crystal	symmetry	functional	energy width ΔE of the hyperbolic window [eV]	avg. Im ε_inter for λ from 800 to 2500 nm
CsOsRhP2	I-4m2	r2SCAN meta-GGA	0.22	2.9
Ba2Sr2Mg3	R-3m	r2SCAN meta-GGA	0.00	30
LaGeSi	I-4m2	r2SCAN meta-GGA	0.00	41
AuZn13	C2/m	r2SCAN meta-GGA	0.00	76
ScCuAl	P-62m	r2SCAN meta-GGA	0.11	39
CaNi2B	P6222	r2SCAN meta-GGA	0.00	40
La2Pd2Cu	Immm	r2SCAN meta-GGA	0.00	32
Nb5W4	I4/mmm	r2SCAN meta-GGA	0.00	39
Ba2Pd5As4	Fmmm	r2SCAN meta-GGA	0.00	26
BaMgZn	C2/m	r2SCAN meta-GGA	0.00	26
Ca3Pt2Ge4	C2/m	r2SCAN meta-GGA	0.00	28
Ca2Bi4Sb	I4/mmm	r²SCAN+rVV10	0.00	45